formula  space group  functional  result
NbFe$_{6}$Ge$_{6}$  P6/mmm  r²SCAN  mean phonon frequency (Nb) 151 cm-1; mean phonon frequency (Fe) 223 cm-1; mean phonon frequency (Ge) 171 cm-1
Cu3Nb2O8  P-1  r²SCAN  mean phonon frequency (Cu) 202 cm-1; mean phonon frequency (Nb) 258 cm-1; mean phonon frequency (O) 439 cm-1
ZnAs  P-1  r²SCAN  mean phonon frequency (Zn) 133 cm-1; mean phonon frequency (As) 164 cm-1
Ca2VN3  C2/c  r²SCAN  mean phonon frequency (Ca) 206 cm-1; mean phonon frequency (V) 399 cm-1; mean phonon frequency (N) 470 cm-1
Sr$_{5}$Al$_{9}$  R-3m  r²SCAN  mean phonon frequency (Sr) 107 cm-1; mean phonon frequency (Al) 205 cm-1
CdBeTe2  Cm  r²SCAN+rVV10  mean phonon frequency (Cd) 101 cm-1; mean phonon frequency (Be) 402 cm-1; mean phonon frequency (Te) 113 cm-1
NaEr(SO$_{4}$)$_{2}$  P2$_{1}$/m  r²SCAN  mean phonon frequency (Na) 166 cm-1; mean phonon frequency (Er) 132 cm-1; mean phonon frequency (S) 696 cm-1; mean phonon frequency (O) 516 cm-1
Ba$_{2}$CoSbO$_{6}$  I4/mmm  r²SCAN+U  mean phonon frequency (Ba) 117 cm-1; mean phonon frequency (Co) 212 cm-1; mean phonon frequency (Sb) 235 cm-1; mean phonon frequency (O) 379 cm-1
C$_{2}$H$_{5}$LiS  P2$_{1}$/c  r²SCAN+rVV10  mean phonon frequency (Li) 370 cm-1; mean phonon frequency (C) 599 cm-1; mean phonon frequency (H) 1570 cm-1; mean phonon frequency (S) 287 cm-1
Yb$_{2}$RuH$_{6}$  Fm-3m  r²SCAN  mean phonon frequency (Yb) 87 cm-1; mean phonon frequency (Ru) 184 cm-1; mean phonon frequency (H) 1043 cm-1
LaPdGe$_{2}$  Cmcm  r²SCAN  mean phonon frequency (La) 99 cm-1; mean phonon frequency (Pd) 131 cm-1; mean phonon frequency (Ge) 149 cm-1
BaTiN2  P4/nmm  r²SCAN  mean phonon frequency (Ba) 99 cm-1; mean phonon frequency (Ti) 326 cm-1; mean phonon frequency (N) 440 cm-1
CsH2PO3  P21/c  r²SCAN  mean phonon frequency (Cs) 58 cm-1; mean phonon frequency (H) 1518 cm-1; mean phonon frequency (P) 562 cm-1; mean phonon frequency (O) 447 cm-1
BiIn$_{3}$S$_{6}$  P2$_{1}$/m  r²SCAN+rVV10  mean phonon frequency (Bi) 78 cm-1; mean phonon frequency (In) 112 cm-1; mean phonon frequency (S) 230 cm-1
ZrO2  Pca21  r²SCAN  mean phonon frequency (Zr) 226 cm-1; mean phonon frequency (O) 446 cm-1
FrCaBO$_{3}$  P2$_{1}$3  r²SCAN  mean phonon frequency (Fr) 47 cm-1; mean phonon frequency (Ca) 237 cm-1; mean phonon frequency (B) 883 cm-1; mean phonon frequency (O) 437 cm-1
SnGeTe$_{2}$  Pm  r²SCAN+rVV10  mean phonon frequency 92 cm-1; Debye temperature of the mean phonon frequency 177 K; widest phonon gap 0 cm-1; zero point energy 17.1 meV/atom; isochoric specific heat at 298 K 0.219 J/(g K)
SnMoO$_{4}$  I4$_{1}$md  r²SCAN  mean phonon frequency (Sn) 207 cm-1; mean phonon frequency (Mo) 241 cm-1; mean phonon frequency (O) 444 cm-1
β-KSiH$_{3}$  -  r²SCAN  mean phonon frequency (K) 101 cm-1; mean phonon frequency (Si) 209 cm-1; mean phonon frequency (H) 1081 cm-1
CaCuVTe$_{3}$  P2$_{1}$/m  r²SCAN+rVV10  mean phonon frequency (Ca) 142 cm-1; mean phonon frequency (Cu) 116 cm-1; mean phonon frequency (V) 166 cm-1; mean phonon frequency (Te) 104 cm-1
BaTbAgS3  C2/m  r²SCAN+rVV10  mean phonon frequency (Ag) 59 cm-1; mean phonon frequency (Ba) 96 cm-1; mean phonon frequency (Tb) 104 cm-1; mean phonon frequency (S) 218 cm-1
KNaSe  Pnma  r²SCAN+rVV10  mean phonon frequency (K) 112 cm-1; mean phonon frequency (Na) 165 cm-1; mean phonon frequency (Se) 103 cm-1
BaNbO2N  P4mm  r²SCAN  mean phonon frequency (Ba) 107 cm-1; mean phonon frequency (Nb) 248 cm-1; mean phonon frequency (O) 379 cm-1; mean phonon frequency (N) 489 cm-1
orthorhombic NaMnO$_{2}$  -  r²SCAN+U  mean phonon frequency (Na) 229 cm-1; mean phonon frequency (Mn) 274 cm-1; mean phonon frequency (O) 423 cm-1